First-principles data

formula	space group	system	method	remark	result	observed
ordered GaTe0.5S0.5	No. 186	under 2 GPa pressure	LDA	-	lowest optical phonon frequency at Γ (imaginary shown as negative) 25.53 1/cm	-
AuCoP	F-43m	-	HSE06	-	lowest optical phonon frequency at Γ (imaginary shown as negative) 137.4 1/cm	-
TaSiP	No. 129	-	PBEsol	-	lowest optical phonon frequency at Γ (imaginary shown as negative) 96.38 1/cm; ρab (phonon-limited, 300 K) 37.87 μΩ·cm; ρph(300 K) along c 40.97 μΩ·cm; EPC constant λ 0.253; electronic MFP λe (T = 300 K) 8.627 nm	-
2H-NbSe2	No. 194	biaxially strained by +4.5% in the (0001) plane, cell otherwise fixed	rVV10	-	lowest optical phonon frequency at Γ (imaginary shown as negative) 12.63 1/cm	-
bixbyite Ga2O3	-	under 6 GPa pressure	r²SCAN+D3(BJ)	-	lowest optical phonon frequency at Γ (imaginary shown as negative) 149.9 1/cm; mean electronic dielectric constant ε∞ 3.845; polarization-averaged long-wavelength refractive index 1.961; birefringence (ne − no) 0.000	Ga2O3 (C2/m) at ambient pressure: electronic permittivity 3.7 (from n squared); Ga2O3 (β, C2/m) at ambient pressure: refractive index 1.95 (at 800 nm, approximate, anisotropy very small)
Al2Sc	No. 191	-	PBEsol	-	lowest optical phonon frequency at Γ (imaginary shown as negative) 135.4 1/cm	-
Rh3Ni	P-6m2	-	PET-OMat-S (machine-learned potential)	not the ground state	lowest optical phonon frequency at Γ (imaginary shown as negative) 91.06 1/cm	-
BeO2	Pa-3	-	AM05	-	lowest optical phonon frequency at Γ (imaginary shown as negative) 374.7 1/cm; mean electronic dielectric constant ε∞ 3.792; polarization-averaged long-wavelength refractive index 1.947; birefringence (ne − no) 0.000	-
W2SrBaO8	No. 82	-	r2SCAN	-	lowest optical phonon frequency at Γ (imaginary shown as negative) 67.17 1/cm; mean electronic dielectric constant ε∞ 3.304; polarization-averaged long-wavelength refractive index 1.818; birefringence (ne − no) 0.003	-
LuBaO6Br	No. 149	under 9 GPa pressure	r2SCAN	-	lowest optical phonon frequency at Γ (imaginary shown as negative) -88.18 1/cm; mean electronic dielectric constant ε∞ 3.696; polarization-averaged long-wavelength refractive index 1.923	-
AgAuCl6	No. 148	-	WC	-	lowest optical phonon frequency at Γ (imaginary shown as negative) 46.61 1/cm	-
W3HfSe7Te	No. 156	-	r²SCAN+D3(BJ)	-	lowest optical phonon frequency at Γ (imaginary shown as negative) 13.73 1/cm	-